Crystal, Space group, Case, Theory, Result
w-AsB, -, T = 600 K, DFT-r2SCAN, cubic forces at classical thermal displacements percent of harmonic 15; four phonon percent of heat carrying phonons scattering 44; tunnelling percent of conductivity 0.00
rock-salt OSr, Fm-3m, T = 600 K, DFT-r2SCAN, cubic forces at classical thermal displacements percent of harmonic 22; four phonon percent of heat carrying phonons scattering 20; tunnelling percent of conductivity 3
Cr8Mn3S16Zn, R3m, T = 600 K, DFT-r2SCAN, cubic forces at classical thermal displacements percent of harmonic 24; four phonon percent of heat carrying phonons scattering 8; tunnelling percent of conductivity 6
CdZnO2, Pmn21, at 300 K, DFT-r2SCAN, cubic forces at classical thermal displacements percent of harmonic 23; four phonon percent of heat carrying phonons scattering 13; tunnelling percent of conductivity 1
Sc6SeO12, R-3, at 300 K, DFT-r2SCAN, cubic forces at classical thermal displacements percent of harmonic 13; four phonon percent of heat carrying phonons scattering 10; tunnelling percent of conductivity 10
Ba2InO6Ta, Fm-3m, T = 600 K, DFT-r2SCAN, cubic forces at classical thermal displacements percent of harmonic 21; four phonon percent of heat carrying phonons scattering 22; tunnelling percent of conductivity 16
antifluorite Li2O, -, T = 600 K, DFT-r2SCAN, cubic forces at classical thermal displacements percent of harmonic 23; four phonon percent of heat carrying phonons scattering 20; tunnelling percent of conductivity 9
tychite (C4Mg2Na6O16S), -, T = 300 K, DFT-r2SCAN, cubic forces at classical thermal displacements percent of harmonic 14; tunnelling percent of conductivity 42
KBaB5O9, P21/c, at 300 K, DFT-r2SCAN, cubic forces at classical thermal displacements percent of harmonic 13; four phonon percent of heat carrying phonons scattering 21; tunnelling percent of conductivity 22
AsGePZn, I212121, T = 600 K, DFT-r2SCAN, cubic forces at classical thermal displacements percent of harmonic 23; four phonon percent of heat carrying phonons scattering 15; tunnelling percent of conductivity 2
zinc-blende GeSi, F-43m, at 300 K, DFT-r2SCAN, cubic forces at classical thermal displacements percent of harmonic 14; four phonon percent of heat carrying phonons scattering 12; tunnelling percent of conductivity 0.00
B2BaO8Si2, Pnma, T = 300 K, DFT-r2SCAN, cubic forces at classical thermal displacements percent of harmonic 12; four phonon percent of heat carrying phonons scattering 6; tunnelling percent of conductivity 11
delafossite CuGaO2, R-3m, T = 600 K, DFT-r2SCAN, cubic forces at classical thermal displacements percent of harmonic 23; four phonon percent of heat carrying phonons scattering 22; tunnelling percent of conductivity 2
PtP2S6, R3, at 300 K, r²SCAN+rVV10, cubic forces at classical thermal displacements percent of harmonic 15; four phonon percent of heat carrying phonons scattering 5; tunnelling percent of conductivity 0.00
CuMnO8P2, P21/m, T = 300 K, r²SCAN+U, cubic forces at classical thermal displacements percent of harmonic 14; four phonon percent of heat carrying phonons scattering 15; tunnelling percent of conductivity 13
BiCr2GaS6, P21/m, T = 600 K, DFT-r2SCAN, cubic forces at classical thermal displacements percent of harmonic 23; four phonon percent of heat carrying phonons scattering 12; tunnelling percent of conductivity 7